DFT results

formula	symmetry	theory	remark	result
rock-salt zinc(II) oxide	Fm-3m	PET-OMat-S (machine-learned potential)	-	cell volume V (8 atoms) 81.78 Å³; volume per atom 10.22 Å³
RbMnCl4	R-3	r2SCAN+U	-	cell volume V (hexagonal axes) 1523 Å³; number of atoms in the cell 54
Al6Ga4PdAgLi6	P-62m	PBEsol	-	cell volume V (18 atoms) 278.7 Å³
ZnErCsTe3	Cmcm	vdW-DF-cx	-	cell volume V (Z = 4) 827.3 Å³
Pd2ZrHfGe4	P4mm	HSE06	-	cell volume V 136.6 Å³; number of formula units Z 1
Ta2Ti2SeS	Imma	HSE06+D3(BJ)	-	cell volume V 389.7 Å³; number of formula units Z 4; volume per atom 16.24 Å³
AgBiO3	C2/m	PBEsol	-	cell volume V (Z = 4) 301.7 Å³; volume per atom 15.08 Å³
Ni3PdSi4	Pm	GFN1-xTB (tight binding)	doubtful: it relaxed to a cell whose proportions differ from the given one's by over 8%	cell volume V 114.9 Å³; number of atoms in the cell 8; volume per atom 14.36 Å³
Be3CdSTe3	R3m	PET-MAD-S 1.6 (machine-learned potential)	-	cell volume V (hexagonal axes, Z = 3) 557.4 Å³
Cu2LiO3	Immm	r2SCAN	-	cell volume V (Z = 2) 104.8 Å³; volume per atom 8.730 Å³
MgCa5	P4/mmm	PET-OMat-S (machine-learned potential)	-	cell volume V (Z = 1) 232.0 Å³
Al2Ni5Cu	I4/mmm	HSE06	-	cell volume V 177.7 Å³; number of formula units Z 2
ZnCdAsI	R3m	PET-MAD-S 1.6+D3(BJ) (machine-learned potential)	-	cell volume V (hexagonal axes, 12 atoms) 361.1 Å³; volume per atom 30.09 Å³
CuAg3S2	I41/amd	vdW-DF-cx	-	cell volume V (Z = 8) 829.9 Å³
Mg3BeTe4	P-43m	PBEsol+U+D3(BJ)-ATM	-	cell volume V (Z = 1) 233.8 Å³
Y16Mo15SbO48	P-1	r2SCAN+U	-	cell volume V 1000 Å³; number of atoms in the cell 80
ordered Ga0.25Al0.75P0.25As0.75	P3m1	PBEsol	-	cell volume V (8 atoms) 177.8 Å³
In4LaBa	F-43m	r2SCAN	-	cell volume V (24 atoms) 694.6 Å³
SOCl2	P-1	rev-vdW-DF2	-	cell volume V 191.4 Å³; number of formula units Z 2; volume per atom 23.92 Å³
PbBa4Te5	I4/mmm	PBEsol	-	cell volume V (Z = 2) 808.4 Å³
Cu7Co5	Cmmm	SevenNet-l3i5 (machine-learned potential)	-	cell volume V 275.0 Å³; number of formula units Z 2; volume per atom 11.46 Å³
Ga3SiCPN2	Pm	PET-OMat-S (machine-learned potential)	-	cell volume V 106.3 Å³; number of formula units Z 1
PbCa4O5	I4/m	PBEsol	-	cell volume V (20 atoms) 287.3 Å³
Al4CuRu	P4/mmm	PET-OMAD-S (machine-learned potential)	-	cell volume V 97.77 Å³; number of formula units Z 1
KCu2TaS4	P2	r2SCAN+rVV10	-	cell volume V (8 atoms) 195.7 Å³
PbNiLuLi	F-43m	HSE06	-	cell volume V (Z = 4) 277.9 Å³
Al2Au5Cu5	C2/m	r2SCAN	-	cell volume V (24 atoms) 348.7 Å³; volume per atom 14.53 Å³
Yb3Rh3Ga8	Immm	r2SCAN	-	cell volume V (Z = 2) 497.6 Å³; volume per atom 17.77 Å³
HfZnN2	P3m1	HSE06	-	cell volume V (4 atoms) 48.41 Å³
MgZn2Se3	P3m1	r2SCAN	-	cell volume V (Z = 1) 143.0 Å³
PuRu2	P63/mmc	MACE-MPA-0 (machine-learned potential)	-	cell volume V (12 atoms) 212.4 Å³
ZnYNaSe3	R3m	r2SCAN+rVV10	-	cell volume V (hexagonal axes, Z = 3) 439.6 Å³